Computed values

## Gd₂AsI₂ in P3̄m1, No. 164
r2SCAN+rVV10 results
exfoliation energy: 14.5 meV/Å²